Q: What does PBEsol+U+V (U and V by linear response) give for tetragonal Mn2GeO6 in P4_2/mnm, tetragonal (element: Mn)?
A: The PBEsol+U+V max. site moment is 2.70 μB.